DFT results

According to HSE06+D3, tetragonal barium copper oxide BaCu2O4 (P4/mnc, No. 128) has a net moment of 0.00 μB per atom.

According to r2SCAN+rVV10, monoclinic C4H4N2 (P21/c, No. 14) has an elastic constant (C44) of 1.2 GPa, an elastic constant (C55) of 5.4 GPa, an elastic constant (C66) of 3.0 GPa, an elastic constant (C15) of -4.1 GPa, an elastic constant (C25) of -0.2 GPa and an elastic constant (C35) of -0.1 GPa.

At the DFT (PBEsol) level, hexagonal mercury zinc selenide HgZnSe2 (P63mc, No. 186) shows a lowest optical phonon at the zone centre (negative if imaginary) of 22.52 cm⁻¹, a mean lattice thermal conductivity at 300 K of 1.708 W/(m K), a lattice thermal conductivity across the c axis at 300 K of 1.949 W/(m K) and a mean lattice thermal conductivity at 300 K with a single isotope of each element of 1.725 W/(m K).

At the r2SCAN + spin-orbit coupling level, tetragonal intermetallic Mg4NiPt5 (P4/mmm, No. 123) shows an orbital moments (spins along a, Ni) of 0.068 μB.

At the HSE06 hybrid DFT level, InFeCl6 (P-1) shows an energy of formation of -1.07 eV per atom.

At the r2SCAN meta-GGA level, monoclinic intermetallic Ir2Zn5 (C2/c, No. 15) shows a unscreened plasma energy of free electrons of 4.13 eV, a least unscreened plasma energy over polarisations of 3.21 eV, a lowest plasmon of 16.38 eV, a plasmonic quality −ε1/ε2 at 633 nm of 0.07, a sunlight absorbed by an opaque piece of 42 % and a daylight through a 10 nm film of 25 %.

According to the study of adsorption in BEEF-vdW (on RPBE's structures), the (0001) surface of Pt13Te23 (P31m) (slab: large) has a spread of the adsorption energy of OH over BEEF-vdW's ensemble of 0.18 eV, a spread of the adsorption energy of OOH over BEEF-vdW's ensemble of 0.31 eV and a spread of the adsorption energy of OH less that of OOH over BEEF-vdW's ensemble of 0.16 eV.

According to r2SCAN meta-GGA, tetragonal intermetallic CaNiAl5 (P4/mmm, No. 123) has a permittivity at 633 nm (ε1) of -1.2 and a permittivity at 633 nm (ε2) of 27.

According to r2SCAN meta-GGA, trigonal hafnium titanium bismuth phosphide HfTiBiP (P-3m1, No. 164) has an absorption of a small sphere in water (400 to 700 nm) of 12 μm²/μm³ and an absorption of a small sphere in water (700 to 1350 nm) of 5.2 μm²/μm³.

At the r2SCAN+rVV10 level, rhombohedral calcium zirconium antimonide CaZrSb2 (R-3m, No. 166) shows a states at the Fermi level per eV per atom of its element (Ca 3d) of 0.12, a states at the Fermi level per eV per atom of its element (Zr 4d) of 0.37, a states at the Fermi level per eV per atom of its element (Sb 5s) of 0.001 and a states at the Fermi level per eV per atom of its element (Sb 5p) of 0.14.

At the r2SCAN with HSE06 band edges level, Zn on Mg's site in magnesite (MgCO3) (R-3c) (in the growth that favours it most) (remark: further charges may be stable) shows a formation energy with Fermi level at valence band top (charge 0) of 0.08 eV.

According to r2SCAN+rVV10 shifted to the HSE06 gap, orthorhombic RbAg2PSe4 (I222, No. 23) has a theoretical onset above band gap of 1.19 eV, an onset of direct absorption at 10 per μm of 3.01 eV, a direct absorption at 589 nm of 0.28 per μm and an efficiency of an ideal solar cell 0.5 μm thick by direct absorption of 9.2 %.